DFT results

CuAl (Pm-3m) by PET-OMat-S (machine-learned potential) → unit cell volume (Z = 1) 26.36 Å³
rhombohedral ScAlPAs (R3m, no. 160) by hybrid DFT (HSE06) → unit cell volume (hexagonal axes, Z = 6) 586.8 Å³, volume per atom 24.45 Å³
monoclinic Cu$_4$BeZnGe$_2$Se$_6$Te$_2$ (Pm, no. 6) by PET-MAD-S 1.6 (machine-learned potential) → volume of the unit cell (16 atoms) 357.9 Å³
Cd4La3CePd8 (R-3m, No. 166) by DFT (r2SCAN) → volume of the unit cell (hexagonal axes) 1045 Å³, number of atoms in the cell 48
orthorhombic YSc$_4$AlN$_6$ (Pmmm, no. 47) by vdW-DF3-opt2 → unit cell volume 137.5 Å³, number of atoms in the cell 12
tetragonal Th$_2$Rh$_2$In (P4/mbm, no. 127) by DFT (PBE) → cell volume (10 atoms) 230.9 Å³
HfZrSi2O8 (I-4m2) by SevenNet-0 (machine-learned potential) → unit cell volume 267.6 Å³, number of formula units Z 2
tetragonal PdNi$_2$Ga (P4/mmm, no. 123) by PET-OMat-S (machine-learned potential) → unit-cell volume 50.79 Å³, number of formula units Z 1